Task: estimate the r²SCAN result for hcp cobalt metal.
Answer: unit cell volume 21.24 Å³ and number of atoms in the cell 2

Task: estimate the SevenNet-0 (machine-learned potential) result for tetragonal La4Ni8AgPdSb6 [I-42m].
Answer: conventional cell volume 791.5 Å³ and number of formula units Z 2

Task: estimate the r²SCAN result for orthorhombic W3Nb [Cmmm].
Answer: unit cell volume (8 atoms) 131.0 Å³

Task: estimate the r²SCAN result for cubic YNbFe4 [F-43m].
Answer: cell volume (24 atoms) 363.6 Å³

Task: estimate the GGA-PBE result for Sr3Ca5In2Bi2 [Fmm2].
Answer: volume of the unit cell 1770 Å³ and number of atoms in the cell 48

Q: What does PBEsol+D3(BJ) give for SrLiAs [P63/mmc]?
A: The unit cell volume (Z = 2) is 131.7 Å³ and the volume per atom is 21.95 Å³.

Q: What does HSE give for orthorhombic TiVSn2O8 [Immm]?
A: The unit cell volume is 263.7 Å³ and the number of formula units Z is 2.

Task: estimate the Stillinger-Weber (force field) result for monoclinic Zn2HgS2Se [Cm].
Answer: cell volume (Z = 2) 271.4 Å³